- LiGdF4 (I41/a): DFT (PBE) local spin moment on Gd 6.83 Bohr magnetons
- Mg2InSbN4 (Pmn21), In on Sb's site, in equilibrium with the phases into which the crystal would decompose: r2SCAN with HSE06 band edges energy of defect formation with the Fermi level at the gap centre 3.27 eV
- C₂₄H₃₀Cl₂N₆Pd (P-1, #2): r2SCAN+rVV10 hole effective mass at 2° from [1−10] 6.9 mₑ
- Cd₀.₄₃₇₅Hg₀.₅₆₂₅Se/MgTe₀.₃₁₂₅Se₀.₆₈₇₅ heterostructure, (001) orientation, at the in-plane lattice constant of CdSe: HSE06 with spin–orbit coupling conduction band discontinuity ΔEc (positive if higher in MgTe0.3125Se0.6875) 1.992 eV, valence band discontinuity ΔEv (positive if higher in Cd0.4375Hg0.5625Se) 0.449 eV, computed bandgap of Cd0.4375Hg0.5625Se 0.403 eV, computed bandgap of MgTe0.3125Se0.6875 2.843 eV
- ordered TlCd₀.₅Zn₀.₅F₃ (Fm-3m, #225): HLE17 (remark: doubtful) harmonic mean of the directional hole effective masses 2.647 mₑ
- ScNbO₄ (C2/c, #15): r2SCAN shifted to the HSE06 gap zero-frequency electronic refractive index 2.21, high-frequency relative permittivity 4.88, refractive index n (λ = 589 nm) 2.26, static electronic birefringence 0.153, optical birefringence at 589 nm 0.167, Abbe number (νd) 32
- Hf₃Co₂Ir (Cmmm, #65): r2SCAN with spin–orbit coupling spin part of the magnetisation 0.31 T
- wurtzite ZnS, shear strain of +0.75% between the [0001] and [1-100] directions: r2SCAN meta-GGA minimum optical phonon frequency ω_min at the Γ point (imaginary modes negative) 71.90 1/cm, mean electronic dielectric constant ε∞ 5.381, n∞ (orientational average) 2.320 [experiment: unstrained ZnS (phase not stated): electronic permittivity 5.14 (298 K), refractive index 2.3 (approximate)]